* SnTiS₄ (F222, No. 22): DFT-PBE conventional cell volume (24 atoms) 586.7 Å³
* NbKSe₂ (P6₃/mmc, No. 194): DFT-r2SCAN conventional cell volume (8 atoms) 183.1 Å³
* Rb₂Se₃ (Cmc2₁, No. 36): r2SCAN+rVV10 conventional cell volume (Z = 4) 660.6 Å³
* TaZrBa₂O₆ (Fm-3m, No. 225): DFT-PBEsol conventional cell volume 562.6 Å³, number of formula units Z 4
* InMgBr₃ (Pnma, No. 62): HSE06+D3 conventional cell volume (20 atoms) 546.2 Å³, volume per atom 27.31 Å³
* In₂Ge₂ScGaS₆ (C2, No. 5): PET-MAD-S 1.6 (machine-learned potential) conventional cell volume (24 atoms) 521.1 Å³, volume per atom 21.71 Å³
* Ga4Al3 (P63/m): DFT-r2SCAN conventional cell volume 261.0 Å³, number of atoms in the cell 14, volume per atom 18.64 Å³
* MgLi₂GeTe₄ (I-4, No. 82): PBEsol0 conventional cell volume (Z = 2) 485.7 Å³
* CuNi5Zn2 (I4/mmm): DFT (LDA) (remark: doubtful) conventional cell volume 169.7 Å³, number of formula units Z 2, volume per atom 10.61 Å³
* AlGa₅As₅P (P3m1, No. 156): MACE-MPA-0 (machine-learned potential) conventional cell volume 278.5 Å³, number of formula units Z 1, volume per atom 23.21 Å³
* cubic ZrMnF₆ (Fm-3m, No. 225): PET-OMat-S (machine-learned potential) conventional cell volume 576.6 Å³, number of atoms in the cell 32, volume per atom 18.02 Å³
* AuYSTe (R-3m, No. 166): rev-vdW-DF2 conventional cell volume (hexagonal axes, Z = 6) 637.3 Å³, volume per atom 26.55 Å³